Computed values

When monoclinic NiPdNbTe3 (P2_1/m) is calculated with r2SCAN+rVV10, the density of states at the Fermi energy is 0.46 per eV per atom.